DFT results

LuRhH6 (R-3m) was studied in PBEsol+SOC, where its electron effective mass m* equals 0.50 m0.

Al6MgO10 (Cm, No. 8) was studied in DFT-r2SCAN, where its electron effective mass m* equals 0.65 m0.

Within revTPSS, InN2Sc (R-3m, No. 166) is found to have an electron effective mass m* of 0.67 m0.

Within DFT-r2SCAN, LaCu3Se3 (P-31m) is found to have an electron effective mass m* of 0.92 m0.

Within rev-vdW-DF2, CsKRb2Li4Te4 (I4mm) is found to have an electron effective mass m* of 0.24 m0.

Ag4AlGa3Se8 (C2, No. 5) was studied in DFT-r2SCAN, where its electron effective mass m* equals 0.11 m0.

RbKTeO3 (P321) was studied in DFT-r2SCAN, where its electron effective mass m* equals 1.40 m0.

C7H8N2O2 (P-1, No. 2) was studied in rVV10 (remark: doubtful), where its electron effective mass m* equals 6.49 m0.

GeI6Mg2 (P-31m, No. 162) was studied in r2SCAN+rVV10, where its electron effective mass m* equals 0.74 m0.

Ca2O6TcY (P21/c, No. 14) was studied in DFT-r2SCAN, where its electron effective mass m* equals 4.90 m0.

Cs2F6KNa3 (C2, No. 5) was studied in DFT-r2SCAN, where its electron effective mass m* equals 0.54 m0.

Ba3OP2Zn (P4/mmm, No. 123) was studied in DFT-r2SCAN, where its electron effective mass m* equals 0.49 m0.